formula, system, theory, remark, result
InAs(110) with a Lu3Si5 overlayer, -, r2SCAN with HSE06 band edges, this method failed a lab check: a barrier's change between two contacts on one III–V crystal; this method failed a lab check: a barrier's change between two nitrides or other such compounds on Si or Ge, n-type Schottky barrier -0.71 eV; p-type Schottky barrier 0.95 eV
"fcc Au(110) on antifluorite Na2Te(110), coincidence cell 4", -, r2SCAN+rVV10 with HSE06 band edges, this method failed a lab check: a barrier's change between two metals on one substrate, n-type Schottky barrier 0.977 eV; p-type Schottky barrier 1.74 eV
InAlP2(001) with a TiAl overlayer, -, r2SCAN with HSE06 band edges, this method failed a lab check: a barrier's change between two contacts on one III–V crystal; this method failed a lab check: a barrier's change between two nitrides or other such compounds on Si or Ge, n-type Schottky barrier 1.00 eV; p-type Schottky barrier 1.23 eV
3C-SiC(100) with a RhSn2 overlayer, -, r2SCAN with HSE06 band edges, this method failed its lab check, n-type Schottky barrier 0.86 eV; p-type Schottky barrier 1.36 eV
6H-SiC(0001) with an Er5Ga3 overlayer, -, r2SCAN with HSE06 band edges, this method failed its lab check; 4f levels left out, n-type Schottky barrier 0.66 eV; p-type Schottky barrier 2.24 eV
Fm-3m LaS(100) on F-43m BP(110), -, r2SCAN+rVV10 with HSE06 band edges, this method failed a lab check: a barrier's change between two metals on one substrate, n-type Schottky barrier 1.25 eV; p-type Schottky barrier 0.70 eV
cubic Laves phase ZrW2(110) on trigonal Si3N4(10-10), -, r2SCAN+rVV10 with HSE06 band edges, this method failed a lab check: a barrier's change between two metals on one substrate, n-type Schottky barrier 3.99 eV; p-type Schottky barrier 2.15 eV
InAs(100) with a ZrGe2 overlayer, -, r2SCAN with HSE06 band edges, this method failed a lab check: a barrier's change between two contacts on one III–V crystal; this method failed a lab check: a barrier's change between two nitrides or other such compounds on Si or Ge, n-type Schottky barrier -0.237 eV; p-type Schottky barrier 0.486 eV
β-Mo2N(001) on cubic HfO2(111), -, r2SCAN+rVV10 with HSE06 band edges, this method failed a lab check: a barrier's change between two metals on one substrate, n-type Schottky barrier 1.41 eV; p-type Schottky barrier 4.02 eV
P63/mmc Cd(0001) on Fm-3m K2Te(111), -, r2SCAN+rVV10 with HSE06 band edges, this method failed a lab check: a barrier's change between two metals on one substrate, n-type Schottky barrier 0.783 eV; p-type Schottky barrier 2.00 eV
β-Ga2O3(100) with a TiB2 overlayer, -, r2SCAN with HSE06 band edges, this method failed its lab check, n-type Schottky barrier 0.18 eV; p-type Schottky barrier 4.01 eV
Zr on 4H-SiC(0001), -, r2SCAN with HSE06 band edges, this method failed its lab check, n-type Schottky barrier 1.03 eV; p-type Schottky barrier 2.10 eV
cubic SrHg(100) on tetragonal CsN3(100), -, r2SCAN+rVV10 with HSE06 band edges, this method failed a lab check: a barrier's change between two metals on one substrate, n-type Schottky barrier 0.779 eV; p-type Schottky barrier 4.62 eV
AlGaAs2(001) with a PtIn2 overlayer, -, r2SCAN with HSE06 band edges, this method failed its lab check, n-type Schottky barrier 0.97 eV; p-type Schottky barrier 0.77 eV
ZnO(10-10) with a VN overlayer, -, r2SCAN with HSE06 band edges, this method failed its lab check, n-type Schottky barrier 0.02 eV; p-type Schottky barrier 2.48 eV
Cd(0001)/rutile-structured ZnF2(100), -, r2SCAN+rVV10 with HSE06 band edges, -, n-type Schottky barrier 0.337 eV
β-Ga2O3(001) with an YSe overlayer, -, r2SCAN with HSE06 band edges, this method failed its lab check, n-type Schottky barrier 0.45 eV; p-type Schottky barrier 3.74 eV
tungsten impurity on the Ti site at the C49 TiSi2(010)/Si0.5Ge0.5(001) interface, at a coverage of 1.62 × 10¹⁴ atoms cm⁻², r²SCAN, an idealized interface; this method failed its lab check, n-type SBH 0.35 eV; p-type Schottky barrier height 0.24 eV
tetragonal Nb5Se4(110) on orthorhombic Al2TiO5(011), -, r2SCAN+rVV10 with HSE06 band edges, this method failed a lab check: a barrier's change between two metals on one substrate, n-type Schottky barrier 0.573 eV; p-type Schottky barrier 4.15 eV
GaN(000-1) with a Zr6FeAl2 overlayer, -, r2SCAN with HSE06 band edges, this method failed its lab check, n-type Schottky barrier 0.54 eV; p-type Schottky barrier 2.61 eV
Zr on GaSb(110), -, r2SCAN with HSE06 band edges, this method failed a lab check: a barrier's change between two contacts on one III–V crystal; this method failed a lab check: a barrier's change between two nitrides or other such compounds on Si or Ge, n-type Schottky barrier 0.40 eV; p-type Schottky barrier 0.14 eV
AlSb(001) with an YGa2 overlayer, -, r2SCAN with HSE06 band edges, this method failed its lab check, n-type Schottky barrier 0.58 eV; p-type Schottky barrier 0.99 eV
cubic SrTl(111) on wurtzite-derived Zn2PN3(100), -, r2SCAN+rVV10 with HSE06 band edges, this method failed a lab check: a barrier's change between two metals on one substrate, n-type Schottky barrier 2.33 eV; p-type Schottky barrier 1.89 eV
orthorhombic IrGe(001) on cubic CaO(100), -, r2SCAN+rVV10 with HSE06 band edges, this method failed a lab check: a barrier's change between two metals on one substrate, n-type Schottky barrier 2.23 eV; p-type Schottky barrier 3.09 eV
Pnma NiGe(001) on I-42d SiO2(110), -, r2SCAN+rVV10 with HSE06 band edges, this method failed a lab check: a barrier's change between two metals on one substrate, n-type Schottky barrier 3.43 eV; p-type Schottky barrier 4.40 eV
fcc Pt(111) on hexagonal perovskite Ba5Ta4O15(0001), -, r2SCAN+rVV10 with HSE06 band edges, this method failed a lab check: a barrier's change between two metals on one substrate, n-type Schottky barrier 1.36 eV; p-type Schottky barrier 2.99 eV
zirconium impurity on the Ti site at the C49 TiSi2(010)/Si0.5Ge0.5(001) interface, at a coverage of 1.62 × 10¹⁴ atoms cm⁻², r²SCAN, an idealized interface; this method failed its lab check, n-type SBH 0.37 eV; p-type Schottky barrier height 0.22 eV
SiGe(100) with a La overlayer, -, r2SCAN with HSE06 band edges, -, n-type Schottky barrier 0.471 eV; p-type Schottky barrier 0.564 eV
Ti(0001)/ZrO2-terminated cubic perovskite-structured BaZrO3(001), -, r2SCAN+rVV10 with HSE06 band edges, -, n-type Schottky barrier 0.545 eV
monolayer antimonene on Bi(01-12), -, r2SCAN+rVV10 with HSE06 band edges, "this method failed a lab check: a barrier's change between two contacts, against spectra", n-type Schottky barrier 0.722 eV; p-type Schottky barrier 0.747 eV
cubic NbO(100) on tetragonal ZrO2(001), -, r2SCAN+rVV10 with HSE06 band edges, this method failed a lab check: a barrier's change between two metals on one substrate, n-type Schottky barrier 1.17 eV; p-type Schottky barrier 4.53 eV
Fm-3m Co(111) on P-3c1 Mg4Nb2O9(0001), -, r2SCAN+rVV10 with HSE06 band edges, this method failed a lab check: a barrier's change between two metals on one substrate, n-type Schottky barrier 2.35 eV; p-type Schottky barrier 2.90 eV